PBEsol predicts that Nb6SbAl (space group Pm-3) has a conventional cell volume (Z = 1) of 140.1 Å³.
vdW-DF2 predicts that HgS (space group Cmcm) has a volume of the unit cell (Z = 4) of 211.9 Å³.
r²SCAN+D3(BJ) predicts that InAl2B3N6 (space group P-6m2) has a volume of the unit cell (12 atoms) of 159.2 Å³ and a volume per atom of 13.26 Å³.
PBEsol predicts that Fe3WCo2Ni2 (space group Cmm2) has a unit cell volume of 177.0 Å³, a number of atoms in the cell of 16 and a volume per atom of 11.06 Å³.
r2SCAN predicts that Hf2FeAl3 (space group R-3m) has a cell volume (hexagonal axes) of 296.3 Å³ and a number of atoms in the cell of 18.
r2SCAN gives cubic Laves phase YAl2 a unit-cell volume of 484.1 Å³, a number of formula units Z of 8 and a volume per atom of 20.17 Å³.
PBEsol gives Cu2Sc2SiGeSe8 (space group C2) a cell volume of 700.1 Å³ and a number of formula units Z of 2.
r2SCAN predicts that CsAg2F6 (space group Aea2) has a cell volume V (36 atoms) of 610.6 Å³.
PET-MAD-S 1.6 (machine-learned potential) predicts that Cd2Hg2S3Se (space group Pmm2) has a cell volume V (8 atoms) of 213.0 Å³.
WC predicts that ordered Mg0.75Zn0.25O (space group P-6m2) has a volume of the unit cell (8 atoms) of 90.02 Å³.
r2SCAN gives Y4Te3S4 (space group C2/m) a conventional cell volume of 614.0 Å³ and a number of atoms in the cell of 22.
r²SCAN+U predicts that Cs2U2O7 (space group C2/m) has a unit cell volume (22 atoms) of 437.6 Å³ and a volume per atom of 19.89 Å³.